{"compound": "GaTa2ZrC2", "space_group": "P6_3/mmc, #194", "method": "DFT (r2SCAN)", "magnetic moment [μB per formula unit]": 0.00}
{"compound": "Sn2Fe", "space_group": "Fmmm, #69", "method": "v2-sregTM", "magnetic moment [μB per formula unit]": 0.00}
{"compound": "Cu3MnBa2Sb4", "space_group": "P-4m2, #115", "method": "DFT (PBE)", "magnetic moment [μB per formula unit]": 3.77}
{"compound": "NiRhCoAl", "space_group": "Pmmm, #47", "method": "hybrid DFT (HSE06)", "remark": "another spin order may be lower", "magnetic moment [μB per formula unit]": 2.93}